Computed values

MnPtNi₂ (P4/mmm) / SevenNet-l3i5 (machine-learned potential) / unit-cell volume: 50.95 Å³ / number of formula units Z: 1
MgNb2O6 (Pbcn) / r2SCAN meta-GGA / unit-cell volume: 408.7 Å³ / number of formula units Z: 4
Pd4In3Sn3 (P-1) / PET-OMat-S (machine-learned potential) / unit-cell volume (Z = 2): 424.0 Å³
Pb₄Ga₄GeS₁₂ (P-42₁c) / vdW-DF-cx / unit-cell volume: 970.2 Å³ / number of formula units Z: 2
Na₂CdSbH (P4/mmm) / r2SCAN meta-GGA / unit-cell volume (Z = 1): 97.90 Å³
ScBAs₂ (Amm2) / CHGNet 0.3.0 (machine-learned potential) / unit-cell volume: 613.4 Å³ / number of atoms in the cell: 32
Mn₅Si₃O₁₂ (Ia-3d) / PBE0 / unit-cell volume: 1654 Å³ / number of formula units Z: 8
TaTe₂ (Cm) / rev-vdW-DF2 / unit-cell volume (Z = 4): 320.9 Å³ / volume per atom: 26.74 Å³